DFT results

formula  symmetry  case  method  remark  result
HfCu2Al  P63/mmc, #194  (10-10) surface plane, 10.8 Å thick layer  rev-vdW-DF2  -  E_vac − EF 4.09 eV
In24RhAs7Se24  Cm, #8  -  r2SCAN+rVV10  -  bulk modulus B 34 GPa
TiTa3Ge2C2  P3m1, #156  -  r2SCAN  -  electric field gradient Vzz at Ti 0.98 ×10²¹ V/m²; ηQ(Ti) 0.00; size of the Ti NMR quadrupolar coupling CQ 5.84 MHz; highest NQR transition frequency for Ti 1.25 MHz
LiAgCl4  C2/c, #15  -  r2SCAN+rVV10  -  density of states effective mass of holes 3.4 m₀; valence band effective density of states Nv at 300 K 1.6e+20 cm⁻³; splitting of the top two valence bands 0.00 eV
Ag2InBS4  I-4, #82  ε_biax = +2% in the (001) plane  r2SCAN  without LO-TO splitting  ω_max(Γ) 592 1/cm
Mo(110) with a La2Hf2O7(110) overlayer  -  -  r2SCAN+rVV10  this method missed its lab check  bulk static εzz of the film material (z along the film normal) 24.9; optical dielectric constant of the film's bulk crystal along the film normal 4.33
Sr2MgZn3Ga4  P-4m2, #115  -  r2SCAN  -  atomic volume 21.0 Å3/atom
Ba2BiS3  Immm, #71  -  r2SCAN+rVV10  -  N(EF) with SOC 0.10 per eV per atom
CaBi6O4(PO4)4  P-1, #2  -  r2SCAN  -  Fröhlich polaron constant α of conduction electrons 5.28; electron polaron binding energy 283 meV; average longitudinal optical (LO) phonon energy 49 meV
aluminogermanate sodalite Na4Al3Ge3O12Br  -  -  r2SCAN  signs depend on the cell's orientation  EO coefficient r41 -0.56 pm/V
AlAs–In0.75Ga0.25As0.4375P0.5625 heterointerface, strained to In0.4375Ga0.5625As (001)  -  -  HSE06 + spin-orbit coupling  -  CBO (second layer relative to the first layer) -0.454 eV; VBO (first layer relative to the second layer) -0.212 eV; calculated bandgap of the first layer 1.71 eV; calculated bandgap of the second layer 1.04 eV
Sr5Cr5O14  Cm, #8  -  r2SCAN  -  largest local moment 2.24 μB; spontaneous magnetization 0.00 T; magnitude of the spin polarisation of the Fermi-level density of states 91 %; E(lowest non-FM order) − E(FM) -78 meV per magnetic atom